Simulation summary

r²SCAN predicts that YZrP2 in #123 has an average interband contribution to Im(ε) in the 800–2500 nm range of 5.9. r²SCAN gives In3Ga12Al in #123 an In 5s contribution to N(EF) in states per eV per In atom of 0.096, an In 5p contribution to N(EF) in states per eV per In atom of 0.28, a Ga 4s contribution to N(EF) in states per eV per Ga atom of 0.11, a Ga 4p contribution to N(EF) in states per eV per Ga atom of 0.28 and an Al 3p contribution to N(EF) in states per eV per Al atom of 0.17. r²SCAN+rVV10 gives Cs2IrCl2F4 in #139 an electron mass m* in the basal (ab) plane of 44 m0 and an electron effective mass along c of 35 m0. r²SCAN+D3(BJ) predicts that LuInCl6 in C2/m has a formation energy of -2.01 eV atom⁻¹. revTPSS predicts that Ba2PtO2F2 in #139 has a computed band gap Eg of 0.00 eV. r²SCAN gives La3Ni2Ag4 in #12 a mean atoms-in-molecules (AIM) basin volume for La of 22.9 Å^3, a mean atoms-in-molecules (AIM) basin volume for Ni of 19.8 Å^3 and a mean atoms-in-molecules (AIM) basin volume for Ag of 24.2 Å^3. r²SCAN gives a NdRhSi3(1 0 1) slab in #107 (terminated by a half layer of Nd, with Si beneath) a WF of 3.08 eV. r²SCAN+rVV10 predicts that Sc2SnSe4 in Fd-3m has a formation energy of -1.45 eV atom⁻¹.